Calculated properties

- GeOF2 [P21]: r2SCAN+rVV10 electron occupation of the 4s subshell per germanium atom 0.5, mean energy of the filled germanium 4s states measured from the valence band edge -6.79 eV, electron occupation of the 4p subshell per germanium atom 0.8, mean energy of the filled germanium 4p states measured from the valence band edge -3.58 eV, electron occupation of the 2p subshell per oxygen atom 5.0, mean energy of the filled oxygen 2p states measured from the valence band edge -1.60 eV
- Cs3ZnF6 [C2/m]: DFT (r2SCAN) electron occupation of the 5p subshell per cesium atom 5.9, E_F-referenced center of mass of the occupied Cs 5p partial DOS -5.69 eV, electron occupation of the 3d subshell per zinc atom 9.7, E_F-referenced center of mass of the occupied Zn 3d partial DOS -4.50 eV, electron occupation of the 2p subshell per fluorine atom 5.7, E_F-referenced center of mass of the occupied F 2p partial DOS -1.83 eV
- Sr4BiSbO [Cmcm]: r2SCAN+rVV10 electron occupation of the 6s subshell per bismuth atom 1.8, mean energy of the filled bismuth 6s states measured from the valence band edge -9.72 eV, electron occupation of the 6p subshell per bismuth atom 5.0, mean energy of the filled bismuth 6p states measured from the valence band edge -1.14 eV, electron occupation of the 5s subshell per antimony atom 1.8, mean energy of the filled antimony 5s states measured from the valence band edge -8.15 eV
- FeRh2Ir [Cm]: DFT (r2SCAN) electron occupation of the 3d subshell per iron atom 6.5, E_F-referenced center of mass of the occupied Fe 3d partial DOS -3.54 eV, electron occupation of the 4d subshell per rhodium atom 8.2, E_F-referenced center of mass of the occupied Rh 4d partial DOS -3.08 eV, electron occupation of the 5d subshell per iridium atom 7.9, E_F-referenced center of mass of the occupied Ir 5d partial DOS -3.59 eV
- K2Na3OsO6 [C2/m]: DFT (r2SCAN) electron occupation of the 3p subshell per potassium atom 5.9, mean energy of the filled potassium 3p states measured from the valence band edge -13.20 eV, electron occupation of the 5d subshell per osmium atom 4.8, mean energy of the filled osmium 5d states measured from the valence band edge -6.18 eV, electron occupation of the 2p subshell per oxygen atom 5.0, mean energy of the filled oxygen 2p states measured from the valence band edge -3.18 eV
- Cs2PaNpSe4 [P2/m]: r2SCAN+rVV10 electron occupation of the 5p subshell per cesium atom 6.0, E_F-referenced center of mass of the occupied Cs 5p partial DOS -10.35 eV, electron occupation of the 6d subshell per protactinium atom 2.4, electron occupation of the 5f subshell per protactinium atom 1.8, E_F-referenced center of mass of the occupied Pa 5f partial DOS -1.04 eV, electron occupation of the 6d subshell per neptunium atom 2.0
- ErPd2Sn [Fm-3m]: DFT (r2SCAN) electron occupation of the 5p subshell per tin atom 2.9, E_F-referenced center of mass of the occupied Sn 5p partial DOS -3.18 eV
- Sm3HoO6 [R-3]: DFT (r2SCAN) electron occupation of the 5d subshell per samarium atom 1.2, mean energy of the filled samarium 5d states measured from the valence band edge -1.82 eV, electron occupation of the 5d subshell per holmium atom 1.2, mean energy of the filled holmium 5d states measured from the valence band edge -1.90 eV, electron occupation of the 2p subshell per oxygen atom 4.9, mean energy of the filled oxygen 2p states measured from the valence band edge -1.29 eV
- Mn2CoGe [Imm2]: DFT (r2SCAN) electron occupation of the 4p subshell per germanium atom 3.4, E_F-referenced center of mass of the occupied Ge 4p partial DOS -4.51 eV
- CaNi(AsO4)(OH) [P212121]: r2SCAN+U electron occupation of the 3d subshell per nickel atom 8.2, mean energy of the filled nickel 3d states measured from the valence band edge -2.67 eV, electron occupation of the 1s subshell per hydrogen atom 0.3, mean energy of the filled hydrogen 1s states measured from the valence band edge -6.66 eV, electron occupation of the 4s subshell per arsenic atom 0.5, mean energy of the filled arsenic 4s states measured from the valence band edge -9.42 eV
- CaC2O4 (calcium oxalate) [C2/m]: DFT (r2SCAN) electron occupation of the 2p subshell per carbon atom 1.8, mean energy of the filled carbon 2p states measured from the valence band edge -6.27 eV, electron occupation of the 2p subshell per oxygen atom 4.8, mean energy of the filled oxygen 2p states measured from the valence band edge -3.25 eV
- SrPd2F8 [C2/m]: DFT (r2SCAN) electron occupation of the 4d subshell per palladium atom 7.9, mean energy of the filled palladium 4d states measured from the valence band edge -2.44 eV, electron occupation of the 2p subshell per fluorine atom 5.6, mean energy of the filled fluorine 2p states measured from the valence band edge -3.01 eV